First-principles data

YNiH4 in Cmcm by r²SCAN -> magnetic moment per formula unit 0.00 μB